Computed values

zinc metaborate (C2, monoclinic); r2SCAN+D4; net moment per formula unit 0.00 μB
NaCa4LaN2 (R-3m); r2SCAN+rVV10; magnetic moment 0.00 μB per formula unit